First-principles data

Calculations on a substitutionally disordered alloy of NixGe1−xO (x = 0.75) [Fm-3m] with r²SCAN+U (remark: The cell didn't keep the structure that is given, since its atoms moved up to 1.4 Å from their sites and it was strained by 12%, so its values are those of a distorted form) yield an average sphere-integrated spin moment magnitude per Ni atom of 1.63 μ_B.
Calculations on a substitutionally disordered alloy of GdNixFe1−xO3 (x = 0.75) [Pnma] with r²SCAN+U yield an average sphere-integrated spin moment magnitude per Gd atom of 6.86 μ_B, an average sphere-integrated spin moment magnitude per Ni atom of 1.28 μ_B, an average sphere-integrated spin moment magnitude per Fe atom of 3.67 μ_B and an average sphere-integrated spin moment magnitude per O atom of 0.05 μ_B.
With r²SCAN+U, we obtain for a substitutionally disordered alloy of SrMoxFe1−xO3 (x = 0.5) [Pm-3m] an average sphere-integrated spin moment magnitude per Fe atom of 3.89 μ_B, an average sphere-integrated spin moment magnitude per Mo atom of 0.47 μ_B and an average sphere-integrated spin moment magnitude per O atom of 0.05 μ_B.
With r2SCAN meta-GGA, we obtain for a substitutionally disordered alloy of MgxNi1−xS (x = 0.938) [Fm-3m] an average sphere-integrated spin moment magnitude per Ni atom of 1.50 μ_B.
Calculations on a substitutionally disordered alloy of Cu2Zn0.5Fe0.5GeSe4 [I-42m] with r2SCAN meta-GGA yield an average sphere-integrated spin moment magnitude per Fe atom of 3.27 μ_B.